{"compound": "Rh2MgY2", "space_group": "#127", "method": "PBEsol", "magnetic moment per formula unit [μB]": 0.00}